Calculated properties

* Lu (P6$_3$/mmc, #194), at a pressure of 4 GPa: DFT-PBE density of states within about 0.2 eV of the Fermi level 1.607 states/eV per atom
* CuI with Li impurities at 10^16.5 cm⁻³, grown at 200 °C under conditions corresponding to 0.7 on a scale from anion-poor (0) to anion-rich (1): HSE (33% exact exchange) defect energies in mass action log10 of the holes per cm³ 19.54, supersaturation -0.350 eV
* Nb2ZrCN2 (P3m1): PET-OMat-S (machine-learned potential) shear modulus (Hill average) 133.8 GPa, Young's modulus (Hill average) 342.8 GPa, elastic constant C11 433.9 GPa, elastic constant C12 152.7 GPa, elastic constant C13 201.1 GPa, elastic constant C33 369.5 GPa
* La$_3$Li (Pm-3m, #221): DFT-PBE volume 34 Å³ per atom
* B2C (Cm): DFT-HSE06 volume 9 Å³ per atom
* CuRbCl$_3$ (Pbcn, #60): DFT-r2SCAN net magnetic moment 0.0 μB per atom
* PdCaGe$_3$ (I4mm, #107): DFT-r2SCAN formation energy -0.5 eV per atom
* CdZnNCl (P3m1): DFT-r2SCAN density 4.75 g/cm³, cohesive energy 2.39 eV/atom, states at Fermi level 0.022 per eV per atom
* Sn2O (P-3m1): DFT (LDA) volume 18 Å³ per atom
* ZnTaF7 (Imma): DFT-r2SCAN formation energy -3.2 eV per atom
* NbZrYH$_3$ (P4/nmm, #129): DFT-r2SCAN logarithmic mean energy of the phonons that couple in r2SCAN 17.2 meV, London penetration depth without defects in r2SCAN 61 nm, coherence length without defects in r2SCAN 100 nm, spread of the superconducting gap over the Fermi surface in r2SCAN 56 %, product of λ and the phonons' mean square energy in r2SCAN 670 meV², depairing current density without defects 27 MA/cm²
* In$_2$Ca$_3$N$_4$ (C2/c, #15): DFT-r2SCAN electronic permittivity by r2SCAN 6.47
* CsBaCuC4 (R3m): DFT-HSE06 calculated least direct gap 4.20 eV
* Co$_2$NbZr$_3$ (Fmm2, #42): DFT-PBE volume 18 Å³ per atom
* Lu$_2$RbF$_7$ (Cmmm, #65): DFT-r2SCAN volume 15 Å³ per atom
* BiIn$_2$ (P6$_3$/mmc, #194), (11-20) slab, slab thickness = 8.1 Å: DFT-PBEsol density of states within about 0.2 eV of the Fermi level 0.334 states/eV per atom
* AlPd$_2$NaO$_6$ (P-31m, #162): r²SCAN+rVV10 formation energy -1.4 eV per atom
* InB$_2$N$_2$P (I-4m2, #119): MACE-MPA-0 (machine-learned potential) (remark: doubtful: it relaxed to a cell whose proportions differ from the given one's by over 8%) volume 11 Å³ per atom
* ThH2Br2 (R-3m): optB86b-vdW density 6.72 g/cm³, energy above competing phases -54 meV/atom
* Zn$_3$Pt$_2$Sr (P6/mmm, #191): DFT-r2SCAN density 10.17 g/cm³, cohesive energy 3.59 eV/atom, states at Fermi level 0.38 per eV per atom
* HfBaN$_2$ (P6$_3$/mmc, #194): DFT-r2SCAN density 9.25 g/cm³, energy above competing phases 157 meV/atom, cohesive energy 5.91 eV/atom
* NbTi$_3$La$_4$KO$_{15}$ (P-3, #147): DFT-r2SCAN electronic permittivity 5.45, lowest optical vibration at Γ 48 cm⁻¹, highest vibration at Γ, with the longitudinal shift 833 cm⁻¹, mean frequency of the polar vibrations 89 cm⁻¹
* NbHfCN (P3m1, #156): DFT-r2SCAN volume 11 Å³ per atom
* AgNaI$_2$ (I4$_1$/amd, #141): DFT-r2SCAN energy above competing phases 32 meV/atom